First-principles data

When VCu3 [P4/mmm] is calculated with r2SCAN+SOC, the volume is 11.9 Å3/atom.

We ran BLYP on AgAuTe4 [P2/c] (remark: the same as without the splitting, since it is a metal in BLYP) and found that its frequency of the highest optical mode at Γ with LO–TO splitting is 150 cm^-1.

We ran DFT (r2SCAN) on Zn₂Pd₂Ca₃As₄ [P3̄m1, #164] and found that its E_form is -0.93 eV atom⁻¹.

When Cr2(SO4)3 [R-3] is calculated with r2SCANh, the E_form is -1.78 eV atom⁻¹. Measurements on it find a formation enthalpy of -2949.7 kJ/mol (298 K).